DFT results

| crystal | symmetry | theory | result |
|---|---|---|---|
| rhombohedral Th₃AmO₈ (thorium americium oxide) | R3̄m | r2SCAN meta-GGA | mean Bader charge (Th) 2.77 e; mean Bader charge (Am) 2.41 e; mean Bader charge (O) -1.34 e |
| cubic intermetallic PdAu₇ | Fm3̄m | r2SCAN meta-GGA | mean Bader charge (Pd) 0.07 e; mean Bader charge (Au) -0.01 e |
| monoclinic Mn₄RhS₈ (manganese rhodium sulfide) | C2/m | r2SCAN meta-GGA | mean Bader charge (Mn) 1.31 e; mean Bader charge (Rh) 0.59 e; mean Bader charge (S) -0.73 e |
| tetragonal intermetallic V₂MoRh₃ | P4/mmm | r2SCAN meta-GGA | mean Bader charge (V) 1.03 e; mean Bader charge (Mo) 0.66 e; mean Bader charge (Rh) -0.91 e |
| L12 TaIr₃ | - | r2SCAN meta-GGA | mean Bader charge (Ta) 1.80 e; mean Bader charge (Ir) -0.60 e |
| monoclinic intermetallic PdAg₈Au₃ | P2/m | r2SCAN meta-GGA | mean Bader charge (Pd) -0.17 e; mean Bader charge (Ag) 0.12 e; mean Bader charge (Au) -0.27 e |
| monoclinic Ca₂CeTaN₄ (calcium cerium tantalum nitride) | P2/m | r2SCAN meta-GGA | mean Bader charge (Ca) 1.41 e; mean Bader charge (Ce) 1.86 e; mean Bader charge (Ta) 2.42 e; mean Bader charge (N) -1.77 e |
| orthorhombic Gd₂IrO₆ (gadolinium iridium oxide) | P2₁2₁2₁ | r2SCAN meta-GGA | mean Bader charge (Gd) 2.22 e; mean Bader charge (Ir) 2.28 e; mean Bader charge (O) -1.12 e |
| orthorhombic BaSrSiO₄ | P2₁2₁2₁ | r2SCAN meta-GGA | mean Bader charge (Ba) 1.59 e; mean Bader charge (Sr) 1.65 e; mean Bader charge (Si) 3.28 e; mean Bader charge (O) -1.63 e |
| Ba2AlCr2F11 | P32 | r2SCAN+U | mean Bader charge (Ba) 1.77 e; mean Bader charge (Al) 2.63 e; mean Bader charge (Cr) 1.58 e; mean Bader charge (F) -0.85 e |
| UTeBr3 | P2/c | r2SCAN+rVV10 | mean Bader charge (U) 2.04 e; mean Bader charge (Te) -0.29 e; mean Bader charge (Br) -0.58 e |
| RbSrSnSe3 | Cmcm | r2SCAN+rVV10 | mean Bader charge (Rb) 0.82 e; mean Bader charge (Sr) 1.53 e; mean Bader charge (Sn) 0.89 e; mean Bader charge (Se) -1.08 e |
| monoclinic CuOF₂ | C2/m | r2SCAN+rVV10 | mean Bader charge (Cu) 1.39 e; mean Bader charge (O) 0.00 e; mean Bader charge (F) -0.70 e |
| orthorhombic Mn₂AsP | Pmmn | r2SCAN meta-GGA | mean Bader charge (Mn) 0.92 e; mean Bader charge (As) -0.74 e; mean Bader charge (P) -1.09 e |
| monoclinic K₃Tl₂S₄ (potassium thallium sulfide) | C2/c | r2SCAN+rVV10 | mean Bader charge (K) 0.82 e; mean Bader charge (Tl) 0.76 e; mean Bader charge (S) -0.99 e |
| monoclinic YNi₃P₂ (yttrium nickel phosphide) | C2/m | r2SCAN meta-GGA | mean Bader charge (Y) 1.75 e; mean Bader charge (Ni) -0.02 e; mean Bader charge (P) -0.85 e |
| CuFe2H2As2O10 | P-1 | r2SCAN+U | mean Bader charge (Cu) 1.28 e; mean Bader charge (Fe) 1.95 e; mean Bader charge (H) 0.64 e; mean Bader charge (As) 2.84 e; mean Bader charge (O) -1.21 e |
| monoclinic BaCaVF₇ (barium calcium vanadium fluoride) | P2₁/c | r2SCAN+U | mean Bader charge (Ba) 1.76 e; mean Bader charge (Ca) 1.69 e; mean Bader charge (V) 2.11 e; mean Bader charge (F) -0.79 e |
| monoclinic SrSO₄ (strontium sulfate) | P2₁/c | r2SCAN meta-GGA | mean Bader charge (Sr) 1.72 e; mean Bader charge (S) 4.09 e; mean Bader charge (O) -1.45 e |
| monoclinic Ba₂TaVS₆ (barium tantalum vanadium sulfide) | C2/m | r2SCAN meta-GGA | mean Bader charge (Ba) 1.55 e; mean Bader charge (Ta) 2.20 e; mean Bader charge (V) 1.55 e; mean Bader charge (S) -1.14 e |
| monoclinic Ho₂Co₃Si₅ (holmium cobalt silicide) | C2/c | r2SCAN meta-GGA | mean Bader charge (Ho) 1.58 e; mean Bader charge (Co) -0.78 e; mean Bader charge (Si) -0.17 e |
| triclinic C₁₀H₁₁N₃O₃ | P1̄ | r2SCAN+rVV10 | mean Bader charge (C) 0.36 e; mean Bader charge (H) 0.07 e; mean Bader charge (O) -0.72 e; mean Bader charge (N) -0.75 e |
| monoclinic intermetallic Sc₈Ni₂In | C2/m | r2SCAN meta-GGA | mean Bader charge (Sc) 0.92 e; mean Bader charge (Ni) -2.67 e; mean Bader charge (In) -1.98 e |
| tetragonal SrCu₆Ge₂ (strontium copper germanide) | P4/mmm | r2SCAN meta-GGA | mean Bader charge (Sr) 1.37 e; mean Bader charge (Cu) -0.05 e; mean Bader charge (Ge) -0.52 e |